When AlSiTe3 (R-3) is calculated with AFQMC on cohesion (against r2SCAN), the AFQMC correction to the cohesive energy is 0.10 eV per atom.